Computed values

1. ScPt$_2$Ga (P6$_3$/mmc, no. 194): r2SCAN magnetic moment 0.00 μB/formula unit
2. Co3CuAl3 (Cm): r2SCAN (remark: another spin order may be lower) magnetic moment per formula unit 4.30 μB
3. MgBeSe$_2$ (I-42d, no. 122): r2SCAN net magnetic moment 0.00 μB/formula unit
4. L12 FePt$_3$ (Pm-3m, no. 221): WC (remark: not the ground state) net magnetic moment per f.u. 4.23 μB
5. Si(BO$_3$)F (R3, no. 146): r²SCAN+rVV10 magnetic moment 0.00 μB per formula unit
6. Ni$_2$PdBe$_3$ (P4/mmm, no. 123): PBEsol net magnetic moment 0.00 μB per formula unit
7. Cu$_5$Co$_3$ (Im-3m, no. 229): LDA (remark: another spin order may be lower) net magnetic moment 3.47 μB/formula unit
8. rhombohedral PrTbTe2 (R-3m, #166): r²SCAN+rVV10 (remark: 4f moments left out) total magnetic moment 0.00 μB/formula unit
9. Fe$_2$CoIr$_9$ (P4/mmm, no. 123): r2SCAN magnetic moment 0.00 μB/formula unit
10. Li$_2$CaAl (Fm-3m, no. 225): PBE net magnetic moment 0.00 μB per formula unit
11. MoPt$_3$S$_8$ (C2/m, no. 12): vdW-DF-C09 (remark: not the ground state) net magnetic moment 1.61 μB per formula unit
12. NbCo$_2$Si$_2$ (I4/mmm, no. 139): r2SCAN magnetic moment 0.00 μB/formula unit
13. FeSnPb$_2$O$_6$ (R3, no. 146): LDA (remark: doubtful: it relaxed to a cell whose proportions differ from the given one's by over 8%; another spin order may be lower) magnetic moment per formula unit 2.0 μB
14. Ba$_3$Eu$_2$Nb$_4$O$_{15}$ (P-3m1, no. 164): PBE+U (remark: another spin order may be lower) magnetic moment per formula unit 13.99 μB
15. Ni$_2$RhSe$_6$ (C2/m, no. 12): r²SCAN+rVV10 magnetic moment per formula unit 0.00 μB
16. HfTi$_2$Mo$_2$ (I4/mmm, no. 139): PBE magnetic moment per formula unit 0.00 μB